LaSr on amorphous HfO2 | r²SCAN (remark: a learned potential made the glass; this method failed a lab check: effective work function on HfO₂) | effective work function 3.229 eV